Calculated properties

crystal  symmetry  functional  result
monoclinic SnCdO₃  C2/m  DFT-LDA  unit cell volume 270.0 Å³; number of formula units Z 4
rhombohedral Al₃GaO₆  R3  PET-OMat-S+D3(BJ) (machine-learned potential)  unit cell volume (hexagonal axes) 267.3 Å³; number of formula units Z 3
SrTaIr2Al  I-4m2  r2SCAN meta-GGA  unit cell volume 201.3 Å³; number of formula units Z 2; volume per atom 20.13 Å³
WTaGe2Si2  P4mm  r2SCAN meta-GGA  unit cell volume 88.38 Å³; number of formula units Z 1
TiTaRu2Al4  P4mm  optB86b-vdW  unit cell volume 126.0 Å³; number of atoms in the cell 8
hexagonal Al₂B  P6₃/mmc  r2SCAN+D3(BJ)  unit cell volume 91.79 Å³; number of formula units Z 2; volume per atom 15.30 Å³
Ti3Zn2Al  Cmmm  DFT (PBEsol)  unit cell volume 181.4 Å³; number of atoms in the cell 12
monoclinic Cu₃Rh₂IrMg₆  C2/m  BLYP  unit cell volume (Z = 2) 379.8 Å³; volume per atom 15.83 Å³
monoclinic PtPd₂MgN₃F₃  Pm  PET-MAD-S 1.6 (machine-learned potential)  unit cell volume (Z = 1) 128.4 Å³
β-GaO₂H  -  r2SCAN meta-GGA  unit cell volume (8 atoms) 63.04 Å³
rhombohedral WTa₄SSe₉  R3m  rVV10  unit cell volume (hexagonal axes, 45 atoms) 1001 Å³
hexagonal RuNiP  P6̄2m  r2SCAN meta-GGA  unit cell volume 104.8 Å³; number of formula units Z 3
trigonal CdGeSb₂Br₄  P3m1  HSE06+D3  unit cell volume 236.8 Å³; number of atoms in the cell 8
spinel MgRh2O4  Fd-3m  HSE06 hybrid DFT  unit cell volume 616.0 Å³; number of atoms in the cell 56
tetragonal NbHf₃C₂N₂  P4mm  BEEF-vdW  unit cell volume (8 atoms) 95.34 Å³
Au2ZnSiS4  I-4  DFT (PBEsol)  unit cell volume (16 atoms) 318.6 Å³
hexagonal Ga₃Nb₂Hf₃  P6₃/mcm  DFT (PBE)  unit cell volume (Z = 2) 297.9 Å³
YbZnSn  P63mc  r2SCAN meta-GGA  unit cell volume (Z = 2) 136.5 Å³
tetragonal AuRbF₄  I4/mcm  PBE0  unit cell volume 478.6 Å³; number of atoms in the cell 24
ZrHfSi2  Pmmm  DFT-LDA  unit cell volume 67.74 Å³; number of atoms in the cell 4
TiNb2Si2  P4/mbm  r2SCAN meta-GGA  unit cell volume (Z = 2) 155.3 Å³; volume per atom 15.53 Å³
monoclinic Al₃Ni₂Co  P2₁/m  PET-OMat-S (machine-learned potential)  unit cell volume (12 atoms) 142.9 Å³; volume per atom 11.91 Å³
cubic GeSiO₄  F4̄3m  DFT (PBE)  unit cell volume (24 atoms) 470.7 Å³; volume per atom 19.61 Å³
orthorhombic BiNiSe  Pmn2₁  r2SCAN meta-GGA  unit cell volume (Z = 2) 124.4 Å³
orthorhombic SrPoO₃  Imma  vdW-DF-cx  unit cell volume (20 atoms) 319.0 Å³
Y2Ag3SnTe6  C2/m  r2SCAN+rVV10  unit cell volume 685.7 Å³; number of atoms in the cell 24; volume per atom 28.57 Å³
V2Ni7Si  C2/m  DFT (PBE)  unit cell volume 224.8 Å³; number of formula units Z 2
rutile GeO₂  P4₂/mnm  rigid-ion Morse (force field)  unit cell volume 56.42 Å³; number of atoms in the cell 6; volume per atom 9.403 Å³
V5Sb4  I4/m  r2SCAN meta-GGA  unit cell volume (18 atoms) 369.0 Å³
Zr4SiC2P  P-6m2  PET-OMat-S (machine-learned potential)  unit cell volume (8 atoms) 128.4 Å³
orthorhombic Zr₂HfSe₆  Immm  MACE-MPA-0 (machine-learned potential)  unit cell volume (18 atoms) 418.5 Å³
C15 ZrCr2  Fd-3m  r2SCAN meta-GGA  unit cell volume 356.8 Å³; number of formula units Z 8